PBEsol predicts that Sr₂ZnNAs (P2₁/m, no. 11) has a unit cell volume (Z = 2) of 220.0 Å³. r²SCAN gives Ti₉Be₄C₉ (R3̄m, no. 166) a unit cell volume (hexagonal axes, Z = 3) of 615.8 Å³ and a volume per atom of 9.330 Å³.